Computed values

SCAN predicts that NbAuMg in P6_3/mmc has a cell volume (Z = 2) of 102.8 Å³ and a volume per atom of 17.13 Å³. r2SCAN+D3(BJ)-ATM predicts that sodium orthotantalate (Na3TaO4) in C2/m has a unit cell volume (Z = 2) of 185.9 Å³ and a volume per atom of 11.62 Å³. r2SCAN meta-GGA predicts that Mg2Pd8As in P4/mmm has a cell volume (Z = 1) of 171.3 Å³. HISS predicts that TiCu2Sb in P4/mmm has a unit cell volume (Z = 1) of 61.31 Å³.